First-principles data

According to MACE-MPA-0 (machine-learned potential), CrCoAl (space group I4mm) (remark: doubtful: it relaxed to a cell whose proportions differ from the given one's by over 8%) has a volume of 11.8 Å3/atom.